DFT-r2SCAN predicts that Li₇Mg₆ (R-3m) has a crystal density of 1.23 g/cm³, a formation energy with respect to competing phases of 34 meV/atom, an atomization energy per atom of 1.65 eV per atom and a total density of states (TDOS) at E_F of 0.39 per eV per atom.
DFT-r2SCAN gives Al₂Te₂O₇ (C2/c) a crystal density of 4.47 g/cm³.
DFT-PBEsol gives KNi2P4 (I4/mmm) a crystal density of 3.97 g/cm³, a formation energy with respect to competing phases of 34 meV/atom and a total density of states (TDOS) at E_F of 0.48 per eV per atom.
r2SCAN+rVV10 predicts that melt-quenched amorphous silicon strontium oxide (Sr/(Si+Sr) = 0.39) (remark: a learned potential made the glass) has a volumetric mass density of 3.36 g/cm³.
r2SCAN+rVV10 gives Ag₁₆Be₈Sn₈CTe₃₂ (P1) (spin-restricted) a crystal density of 5.96 g/cm³, an atomization energy per atom of 3.14 eV per atom and a total density of states (TDOS) at E_F of 0.05 per eV per atom.
r2SCAN+rVV10 predicts that BiSc₂F₃ (P2/m) has a crystal density of 4.82 g/cm³, a formation energy with respect to competing phases of 132 meV/atom, an atomization energy per atom of 5.28 eV per atom and a total density of states (TDOS) at E_F of 0.12 per eV per atom.
DFT-r2SCAN predicts that Zr₂TaFe₆ (R-3m) has a crystal density of 8.92 g/cm³, a formation energy with respect to competing phases of 11 meV/atom, an atomization energy per atom of 5.41 eV per atom and a total density of states (TDOS) at E_F of 0.66 per eV per atom.
DFT-r2SCAN predicts that Ti₄InC (Cmcm) (remark: elastically unstable) has a crystal density of 5.58 g/cm³.
r2SCAN+rVV10 gives AuCrSnTe₅ (Cm) a crystal density of 6.79 g/cm³, a formation energy with respect to competing phases of 40 meV/atom and an atomization energy per atom of 3.16 eV per atom.
a learned potential predicts that melt-quenched amorphous Te-Se-Ge-Sb (31.2 at.% Se, 9 at.% Ge and 9 at.% Sb, balance Te) has a density (d) of 5.188 g/cm³, a total atom concentration of 29.203 atoms/nm³ and a MCN of 2.441.
DFT-r2SCAN predicts that K3SF (Pm-3m) has a crystal density of 2.213 g/cm³, an average nearest-neighbor distance of 2.717 angstrom, an a-axis length of 5.018 angstrom and an avg. NN distance at the S site (12 neighbors) of 3.548 angstrom.
r2SCAN+rVV10 gives Cd3TeO6 (R-3) a crystal density of 7.18 g/cm³ and an atomization energy per atom of 3.68 eV per atom.